Simulation summary

Task: estimate the r2SCAN+U+rVV10 result for Ag2CoCl4 (space group #121).
Answer: ΔHf -0.73 eV/atom

Task: estimate the LDA result for MgCd3Se2Te2 (space group #35) (remark: doubtful: it includes the strain energy of another functional's geometry).
Answer: ΔHf -0.48 eV/atom

Task: estimate the r2SCAN result for Hf6Co5 (space group #71).
Answer: ΔHf -0.28 eV/atom

Task: estimate the r2SCAN result for Y2TiN2 (space group Cmm2).
Answer: ΔHf -1.58 eV/atom